wurtzite GaP by r2SCAN => lowest optical phonon at the zone centre (negative if imaginary) 81.84 cm⁻¹, mean electronic relative permittivity 9.189, long-wavelength refractive index (mean over directions) 3.031; vs experimental value: GaP (F-43m): electronic permittivity 9.036 (300 K); GaP (zincblende, F-43m): refractive index 3.452 (about 540-590 nm where possible)